First-principles data

Compound & Space group & Theory & Upper limit of the energy product [kJ/m³] & Spin magnetization μ₀M [T] \\
\hline
CrAu8Zn2 & C2/m & r²SCAN + spin-orbit coupling & 13 & 0.26 \\